DFT results

With r2SCAN+rVV10, we obtain for the (010) surface of C45H27EuO6 [P1] (ending in H (out of HC) over H, half a plane of C, half a plane of C, H, HC and C) a workfunction of 4.23 eV.

Calculations on Cd2GeSiP4 [I-4] (temperature: 300, mass of: Cd, mass: 24.3) with Boltzmann equation in r2SCAN, with Cd's mass set to 24.3 yield an off-diagonal share of the phonon thermal conductivity at 300 K from r2SCAN Boltzmann transport with one atomic species assigned a different mass of 0.54 %, a four-phonon scattering fraction for heat-carrying modes at 300 K from the Boltzmann transport equation with r2SCAN and an altered atomic mass for one element of 7.5 %, a Λ50 at 300 K (phonon BTE, r2SCAN, mass of one element changed) of 235.8 nm, an a-axis lattice thermal conductivity κ_lat at 300 K with mass substitution on one element (r2SCAN, phonon BTE) of 21.53 W m⁻¹ K⁻¹, a κL along b at 300 K (r2SCAN, phonon BTE, modified mass for one element) of 21.53 W m⁻¹ K⁻¹ and a c-axis lattice thermal conductivity at 300 K from the Boltzmann transport equation in r2SCAN with the atomic mass of one element altered of 22.42 W m⁻¹ K⁻¹.

Calculations on La4Cu6MnS10 [P-1] (at 300 K) with DFT (r2SCAN) yield an a-axis lattice thermal conductivity of a single 100 nm grain of 0.65 W m⁻¹ K⁻¹, an intragranular κ_lat along the b axis (grain size 100 nm) of 0.80 W m⁻¹ K⁻¹ and a c-axis lattice thermal conductivity of a single 100 nm grain of 0.74 W m⁻¹ K⁻¹.

Calculations on Ti4AuSnC2 [P-6m2] with DFT (r2SCAN) yield a D_calc of 7.68 g/cc.

Calculations on CeMnSi2 [Cmcm] with DFT (r2SCAN) yield a n(Si 3p) per atom summed over filled states of 2.9 and a band center ε_3p − EF of occupied Si states of -3.41 eV.

With vdW-DF, we obtain for InGaAl2N4 [P-42m] (+2% biaxial strain in the (001) plane) a calculated band-gap energy of 1.77 eV.

With r2SCAN with HSE06 band edges, we obtain for N vacancy in SrSiN2 [P21/c] (site 4e at 0.29 0.09 0.92) an acceptor level (0/−) above Ev of 3.20 eV and an acceptor level (0/−) below Ec of 0.87 eV.

Calculations on La4GeBi2 [I-42d] with r2SCAN+rVV10 yield a N_5d(EF) of La in states/(eV·La atom) of 0.92, a N_4f(EF) of La in states/(eV·La atom) of 0.080, a N_4s(EF) of Ge in states/(eV·Ge atom) of 0.007, a N_4p(EF) of Ge in states/(eV·Ge atom) of 0.12, a N_6s(EF) of Bi in states/(eV·Bi atom) of 0.006 and a N_6p(EF) of Bi in states/(eV·Bi atom) of 0.094.